{"formula": "La1 O6 Ra2 Ru1", "sg": "Fm-3m", "xc": "r2SCAN meta-GGA", "O 2p electron count per atom (filled states)": 5.0, "occupied O 2p band centre relative to the VBM [eV]": -2.33}
{"formula": "Pd1 Pt1 Sn1 Sr1", "sg": "R3m", "xc": "r2SCAN meta-GGA", "bulk modulus B0 [GPa]": 67}
{"formula": "Ca1 Te4 Y3", "sg": "Pm-3m", "xc": "r2SCAN+rVV10", "smallest principal value of ħω_p [eV]": 5.01, "ωp,mid/ωp,max (principal values)": 1, "solar-weighted absorptance of a planar surface [%]": 49, "visible light transmission (VLT) at 200 nm film thickness [%]": 12, "plasmonic figure of merit −ε′/ε″ at 555 nm": 0.00, "spectral reflectance at 555 nm [%]": 6}
{"formula": "jacobsite (MnFe2O4)", "xc": "PBE+U", "ΔEf [eV per atom]": -1.79, "expt.": "formation enthalpy -1229 kJ/mol, or -1.8194 eV/atom (298 K)"}
{"formula": "Al1 As1 In2 Sb2", "sg": "P3m1", "case": "+2% biaxial strain in the (0001) plane", "xc": "r2SCAN meta-GGA", "computed band gap [eV]": 0.00}
{"formula": "CaY12Co6", "sg": "Im-3", "xc": "r2SCAN meta-GGA", "nearest-neighbour Co–Co distance [Å]": 2.18, "first-neighbor distance r(Y–Co) [Å]": 2.70, "first-neighbor distance r(Ca–Y) [Å]": 3.65}
{"formula": "Ti3CuO", "sg": "Cmcm", "xc": "r2SCAN meta-GGA", "SC gap [meV]": 0.36, "relative spread of the superconducting gap [%]": 56, "London penetration depth λL [nm]": 87, "coherence length in the superconducting state [nm]": 85, "renormalized Sommerfeld coefficient γ0(1 + λep) [mJ/(K² mol of formula units)]": 14, "D(EF) including both spins [per eV per atom]": 0.77}
{"formula": "Cs1 P1 Pb1", "sg": "P63mc", "case": "temperature: 600, bands: hse06, carriers: holes, doping: 19", "xc": "AMSET without the carriers' screening of phonons (r2SCAN's bands fitted to HSE06's, with spin-orbit coupling)", "μh (AMSET, 600 K) [cm2/V·s]": 30, "AMSET-calculated p-type mobility at 600 K along the axis with the second-highest mobility [cm2/V·s]": 21, "fraction of hole scattering due to polar phonons in the pure crystal at 600 K [%]": 94, "intrinsic hole–polar-phonon scattering rate at 600 K [per ps]": 96.7, "AMSET-calculated mobility at 600 K for a hole concentration of 10¹⁹ cm⁻³ [cm2/V·s]": 24, "hole conductivity σp from AMSET (10¹⁹ holes/cm³, 600 K) [S/cm]": 38}
{"formula": "Ag1 Al2 Ti1", "sg": "P4mm", "xc": "PET-OMat-S (machine-learned potential)", "ΔEf [eV per atom]": -0.12}
{"formula": "Ga2O3", "sg": "R3m", "xc": "DFT-LDA", "energy relative to the C2/m phase [meV atom⁻¹]": 71.10}
{"formula": "B6O(0001) deposited on Nb2O5(100)", "xc": "r2SCAN+rVV10 with HSE06 band edges", "VBM of B6O relative to Nb2O5 [eV]": 1.07, "CBM of B6O relative to Nb2O5 [eV]": -0.24}
{"formula": "Ag1 K2 Se4 Ta1", "sg": "Fddd", "xc": "r2SCAN+rVV10", "average Bader volume of K [Å^3]": 22.7, "average Bader volume of Ag [Å^3]": 23.1, "average Bader volume of Ta [Å^3]": 15.6, "average Bader volume of Se [Å^3]": 38.5}
{"formula": "Ge1 P7", "sg": "P21/c", "xc": "HSE06 + SOC", "intrinsic Seebeck coefficient along the direction of highest electrical conductivity at 600 K [uV/K]": 401, "intrinsic Seebeck coefficient along the direction of highest electrical conductivity at 900 K [uV/K]": 379, "intrinsic Seebeck coefficient along the second most conductive axis at 600 K [uV/K]": 45, "intrinsic Seebeck coefficient along the second most conductive axis at 900 K [uV/K]": -23, "undoped Seebeck coefficient along the third-best conducting direction at 600 K [uV/K]": -322, "undoped Seebeck coefficient along the third-best conducting direction at 900 K [uV/K]": -200}
{"formula": "Ge1 Ir1 O6 Sr1", "sg": "P-31c", "xc": "r2SCAN meta-GGA", "maximum spin moment within an atomic sphere [μ_B]": 1.08}
{"formula": "Bi1 H1 O6 Se2", "sg": "Cmc21", "xc": "r2SCAN+rVV10 and r2SCAN", "C11 [GPa]": 75.0, "C12 [GPa]": 2.7, "C13 [GPa]": 6.3, "C22 [GPa]": 35.9, "C23 [GPa]": -4.6, "C33 [GPa]": 24.9}
{"formula": "K2BaPb3O8", "sg": "R3m", "xc": "r2SCAN meta-GGA", "bandgap (r2SCAN, SOC not included) [eV]": 1.31}